Calculated properties

Sc2MnFe2 (space group Pmmn, orthorhombic) / DFT (r2SCAN) / modulus of the manganese nuclear quadrupole coupling e²Qq/h: 35.1 MHz / highest Mn NQR frequency: 10.0 MHz / Vzz(Fe): -5.68 ×10²¹ V/m² / asymmetry parameter of the electric field gradient at Fe: 0.56
CuMnHfSe4 (space group Imma, orthorhombic) / DFT (r2SCAN) / modulus of the manganese nuclear quadrupole coupling e²Qq/h: 10.6 MHz / highest Mn NQR frequency: 3.18 MHz / Vzz(Hf): 4.84 ×10²¹ V/m² / asymmetry parameter of the electric field gradient at Hf: 0.36 / modulus of the hafnium nuclear quadrupole coupling e²Qq/h: 394 MHz / highest Hf NQR frequency: 83.4 MHz
LaMg2Al2 (space group I4/mmm, tetragonal) / DFT (r2SCAN) / modulus of the magnesium nuclear quadrupole coupling e²Qq/h: 3.83 MHz / highest Mg NQR frequency: 1.15 MHz / Vzz(Al): -0.21 ×10²¹ V/m² / asymmetry parameter of the electric field gradient at Al: 0.00 / modulus of the aluminum nuclear quadrupole coupling e²Qq/h: 0.753 MHz / highest Al NQR frequency: 0.226 MHz
MnCo2 (space group P-3m1, trigonal) / DFT (r2SCAN) / modulus of the cobalt nuclear quadrupole coupling e²Qq/h: 15.5 MHz / highest Co NQR frequency: 3.32 MHz
TiGeVO6 (space group P42nm, tetragonal) / r²SCAN+U / modulus of the germanium nuclear quadrupole coupling e²Qq/h: 7.57 MHz / highest Ge NQR frequency: 1.26 MHz / Vzz(V): 8.48 ×10²¹ V/m² / asymmetry parameter of the electric field gradient at V: 0.11 / modulus of the vanadium nuclear quadrupole coupling e²Qq/h: 10.7 MHz / highest V NQR frequency: 2.28 MHz
AgCd2GaS4 (space group I-42m, tetragonal) / DFT (r2SCAN) / modulus of the gallium nuclear quadrupole coupling e²Qq/h: 0.331 MHz / highest Ga NQR frequency: 0.165 MHz / Vzz(S): 6.08 ×10²¹ V/m² / asymmetry parameter of the electric field gradient at S: 0.63 / modulus of the sulfur nuclear quadrupole coupling e²Qq/h: 10.2 MHz / highest S NQR frequency: 5.42 MHz
LaCo2In5 (space group Immm) / DFT (r2SCAN) / modulus of the cobalt nuclear quadrupole coupling e²Qq/h: 5.39 MHz / highest Co NQR frequency: 1.12 MHz
BaSrIn4 (space group Imm2) / DFT (r2SCAN) / modulus of the strontium nuclear quadrupole coupling e²Qq/h: 10.5 MHz / highest Sr NQR frequency: 1.74 MHz